Calculated properties

NbN [P63mc]
functional: PET-OMat-S (machine-learned potential)
unit cell volume: 53.74 Å³
number of atoms in the cell: 4
volume per atom: 13.44 Å³

rhombohedral Na4RaP2 [#166]
functional: N12-SX
unit cell volume (hexagonal axes, Z = 3): 536.5 Å³
volume per atom: 25.55 Å³

TiO2 [R32]
functional: PBEsol
unit cell volume (hexagonal axes): 606.3 Å³
number of formula units Z: 9

orthorhombic HfNbTi2Si4 [#47]
functional: PBEsol
unit cell volume: 121.7 Å³
number of atoms in the cell: 8

cubic Li4Ag3SrF12 [#204]
functional: r2SCAN
unit cell volume: 441.2 Å³
number of atoms in the cell: 40
volume per atom: 11.03 Å³

orthorhombic Zn2AlSi2N5 [#20]
functional: PBE
unit cell volume (Z = 4): 420.8 Å³
volume per atom: 10.52 Å³

orthorhombic TiTa2NbO8 [#65]
functional: PBE
unit cell volume (24 atoms): 282.3 Å³

TaNb2W2Mo [Amm2]
functional: r2SCAN
unit cell volume: 201.0 Å³
number of formula units Z: 2
volume per atom: 16.75 Å³

tetragonal Zr5Se4 [#87]
functional: r2SCAN
unit cell volume (Z = 2): 400.1 Å³

triclinic Ta3CoN [#2]
functional: r2SCAN
unit cell volume: 272.0 Å³
number of atoms in the cell: 20

rhombohedral RaPoO3 [#161]
functional: HSE06
unit cell volume (hexagonal axes): 548.1 Å³
number of atoms in the cell: 30
volume per atom: 18.27 Å³

cubic strontium zirconate [#221]
functional: PBEsol
unit cell volume: 70.44 Å³
number of formula units Z: 1

Rh4Sn3Pb5 [P-43m]
functional: r2SCAN
unit cell volume (Z = 1): 278.0 Å³
volume per atom: 23.16 Å³

monoclinic CoMoCl6 [#5]
functional: r2SCAN+U
unit cell volume: 408.5 Å³
number of atoms in the cell: 16

monoclinic SrCaCd4Sb4 [#12]
functional: PBEsol
unit cell volume: 575.1 Å³
number of formula units Z: 2

Ni3In2 [P63/mmc]
functional: r2SCAN
unit cell volume: 603.6 Å³
number of formula units Z: 8
volume per atom: 15.09 Å³

monoclinic sodium tetrafluoroaluminate (NaAlF4) [#11]
functional: r2SCAN
unit cell volume: 266.6 Å³
number of formula units Z: 4

trigonal Bi4Se5 [#164]
functional: r2SCAN+rVV10
unit cell volume: 796.8 Å³
number of formula units Z: 3
volume per atom: 29.51 Å³

CdSnN2 [R3m]
functional: PBE+D3(BJ)
unit cell volume (hexagonal axes): 192.0 Å³
number of formula units Z: 3

tetragonal Zr2Ti3WC6 [#123]
functional: r2SCAN
unit cell volume: 134.2 Å³
number of atoms in the cell: 12

cubic NbRuFeIn [#216]
functional: PBEsol
unit cell volume (16 atoms): 237.8 Å³

cubic IrAu [#221]
functional: PBE
unit cell volume (Z = 1): 32.30 Å³

tetragonal AgCuAl [#107]
functional: LDA
unit cell volume: 82.67 Å³
number of formula units Z: 2
volume per atom: 13.78 Å³

orthorhombic BaPbHf2O6 [#25]
functional: PBEsol
remark: doubtful
unit cell volume: 142.0 Å³
number of formula units Z: 1